First-principles data

| crystal | space group | functional | result |
|---|---|---|---|
| Ba5Sn4O13 | I4/mmm | r²SCAN | net moment 0.0 μB/atom |
| iron aluminum boride Fe₄Al₃B₂ | #123 | r²SCAN | energy of formation -0.2 eV/atom |
| CaPt₄Zn₈ intermetallic | #139 | r²SCAN | resistivity times mean free path along worst axis 18.9 ×10⁻¹⁶ Ω m² |
| Pr₂Ni₂Sn intermetallic | #71 | r²SCAN | elastic constant (C11) 125 GPa; elastic constant (C12) 68.4 GPa; elastic constant (C13) 83.4 GPa; elastic constant (C22) 109 GPa; elastic constant (C23) 55.5 GPa; elastic constant (C33) 105 GPa |